{"formula": "Sc2MnPt9", "sg": "P4/mmm", "xc": "r2SCAN", "total magnetic moment per atom [μB per atom]": 0.4}
{"formula": "LaAgTe2", "sg": "P-421m", "xc": "PBEsol", "highest Γ-point phonon frequency of the simulation cell [1/cm]": 161.5}
{"formula": "F1 O3 V2", "sg": "Imma", "xc": "r2SCAN+U", "Bader partial charge averaged over V sites [e]": 2.12, "Bader partial charge averaged over O sites [e]": -1.16, "Bader partial charge averaged over F sites [e]": -0.77}
{"formula": "La1 Ni1 Sn2 Zn1", "sg": "P4/nmm", "xc": "PBEsol with spin–orbit coupling", "room-temperature resistivity [μΩ cm]": 21}
{"formula": "NaBaP3O9", "sg": "P212121", "case": "F on O's site, site 4a at 0.01 0.06 0.93", "xc": "r2SCAN with HSE06 band edges", "charge-state transition level (1+/1−) referenced to the VBM [eV]": 4.61, "charge-state transition level (1+/1−) under the CBM [eV]": 2.85}
{"formula": "C₉H₁₆ClNO₅", "sg": "P1̄", "xc": "r2SCAN+rVV10", "main component V_zz of the EFG tensor at N [×10²¹ V/m²]": 1.79, "η of the EFG at N": 0.10, "magnitude of e²qQ/h at the N site [MHz]": 0.886, "highest-frequency N NQR line [MHz]": 0.687, "main component V_zz of the EFG tensor at Cl [×10²¹ V/m²]": -3.29, "η of the EFG at Cl": 0.55}
{"formula": "Ca1 Ga2 Ni5", "sg": "Immm", "xc": "r2SCAN", "mean Ca Bader volume [Å³]": 12.8, "mean Ni Bader volume [Å³]": 14.1, "mean Ga Bader volume [Å³]": 14.4}
{"formula": "K3 Na2 P3 Sn1", "sg": "Cmce", "case": "Mg-on-Na substitution, 8d site (0.24, 0, 0), growth conditions most favorable to the defect", "xc": "r2SCAN+rVV10 with HSE06 band edges", "remark": "further charges may be stable", "defect formation enthalpy with the Fermi energy at midgap [eV]": 0.19}
{"formula": "Au1 In1 Ni1", "sg": "Imma", "xc": "r2SCAN", "electronic density of states near the Fermi level (within about 0.2 eV) [states/eV per atom]": 0.441}
{"formula": "HgGeS", "sg": "Pmmn", "xc": "r2SCAN", "remark": "doubtful: it relaxed to a cell whose proportions differ from the given one's by over 8%", "ΔE_f [eV atom⁻¹]": -0.1}
{"formula": "Lu1 Ni1 P1", "sg": "P6₃/mmc", "xc": "r2SCAN", "resistivity–mean free path product along the worst axis [×10⁻¹⁶ Ω m²]": 16.9}
{"formula": "Ca4 Cu2 Zn3", "sg": "C2/m", "xc": "r2SCAN", "shear modulus [GPa]": 18.3, "modulus of elasticity in tension [GPa]": 47.2, "lateral contraction ratio ν": 0.29, "crystal density [g/cm3]": 3.81, "bulk modulus B [GPa]": 37.7, "universal anisotropy": 1.3}